Mg2Cd2BeSe5 (Imm2, No. 44) | HSE06 | unit cell volume: 504.5 Å³ | number of formula units Z: 2 | volume per atom: 25.22 Å³
SrMg2Cu (Cmcm, No. 63) | r²SCAN | volume of the unit cell: 404.1 Å³ | number of formula units Z: 4
Li2Sn2S3 (C2/m, No. 12) | r2SCAN+rVV10 | unit-cell volume (14 atoms): 298.6 Å³ | volume per atom: 21.33 Å³
β-NiZn (Pm-3m, No. 221) | PBE | conventional cell volume (Z = 1): 24.25 Å³
CoSc7Cl12 (R-3) | r2SCAN+rVV10 | cell volume (hexagonal axes, Z = 3): 1361 Å³
ScReNi4 (F-43m) | MACE-MPA-0 (machine-learned potential) | volume of the unit cell (Z = 4): 310.4 Å³
α-Na2S2 (P-62m, No. 189) | r2SCAN+rVV10 | cell volume (Z = 3): 260.6 Å³
Cu3AsS4 (I-42m) | r2SCAN+rVV10 | volume of the conventional unit cell (Z = 2): 286.3 Å³
Cu2HgGeS4 (Fmm2, No. 42) | PET-MAD-S 1.6 (machine-learned potential) | unit cell volume: 636.7 Å³ | number of atoms in the cell: 32
Ta2MoN3 (P-6, No. 174) | PBE | unit cell volume (6 atoms): 68.23 Å³
TiPtSi (Pnma, No. 62) | SevenNet-l3i5 (machine-learned potential) | volume of the conventional unit cell: 180.0 Å³ | number of atoms in the cell: 12 | volume per atom: 15.00 Å³
LiNb4O5F (P4/mmm, No. 123) | SevenNet-l3i5 (machine-learned potential) | volume of the conventional unit cell: 146.2 Å³ | number of atoms in the cell: 11
Sr2GaGeP (P2_1/m, No. 11) | HSE06 | conventional cell volume (Z = 2): 286.2 Å³ | volume per atom: 28.62 Å³
LaIrGe3 (I4mm, No. 107) | r²SCAN | volume of the conventional unit cell: 199.9 Å³ | number of atoms in the cell: 10
CaLaPt4 (Immm, No. 71) | HSE06 | unit-cell volume (12 atoms): 267.9 Å³ | volume per atom: 22.32 Å³
AgAuS (Fddd) | r2SCAN+rVV10 | cell volume: 983.0 Å³ | number of formula units Z: 16 | volume per atom: 20.48 Å³
MgTiO3 (P4mm, No. 99) | rev-vdW-DF2 | conventional cell volume (Z = 1): 62.30 Å³
Mg4In3Ga (P4/mmm, No. 123) | PBEsol | unit cell volume: 172.2 Å³ | number of formula units Z: 1
TlNO3 (R3m) | HSE06 | cell volume V (hexagonal axes): 280.4 Å³ | number of atoms in the cell: 15
Ir2GaB2 (I4/mmm) | PET-OMAD-S (machine-learned potential) | unit cell volume: 112.1 Å³ | number of formula units Z: 2
AgTaO3 (R-3c, No. 167) | PBEsol | unit cell volume (hexagonal axes, 30 atoms): 359.2 Å³ | volume per atom: 11.97 Å³
PtAu2Sb6 (P-31m, No. 162) | r2SCAN+rVV10 | unit cell volume (9 atoms): 228.8 Å³
BaMgGe (P4/nmm, No. 129) | PBEsol | unit cell volume: 166.7 Å³ | number of formula units Z: 2
Rb2MgHfS4 (C2, No. 5) | r2SCAN+rVV10 | unit-cell volume (16 atoms): 489.9 Å³ | volume per atom: 30.62 Å³
ThSbSe (P4/nmm, No. 129) | PBEsol | cell volume: 154.8 Å³ | number of formula units Z: 2
Mo (Fm-3m) | CHGNet 0.3.0 (machine-learned potential) | unit cell volume: 64.66 Å³ | number of atoms in the cell: 4
MgCuO2 (Cmme) | r²SCAN | unit cell volume (Z = 4): 149.1 Å³
Cd4Te3Se (Amm2, No. 38) | r²SCAN | unit cell volume: 564.9 Å³ | number of formula units Z: 2 | volume per atom: 35.31 Å³
PdPt4InSi (P4/mmm) | r²SCAN | unit cell volume: 110.7 Å³ | number of formula units Z: 1
Rb2Cs2PI (R-3m, No. 166) | LDA | unit-cell volume (hexagonal axes): 891.5 Å³ | number of formula units Z: 3
SnGeO2 (Cm, No. 8) | rev-vdW-DF2 | cell volume: 264.9 Å³ | number of formula units Z: 4
AlTiN (P3m1) | r²SCAN | unit-cell volume (9 atoms): 113.9 Å³